Q: What does HSE06 give for Cd6MnO8 (space group Fm-3m)?
A: The mean atomic volume is 13.2 A^3/atom.